First-principles data

r2SCAN meta-GGA run on ZrVIr in Imma finished: average volume per atom = 16.4 Å^3/atom
r2SCAN meta-GGA run on NiIr₂ in Cm, #8 finished: resistivity × MFP, worst axis = 12.8 ×10⁻¹⁶ Ω m², spin polarization of the current = 10 %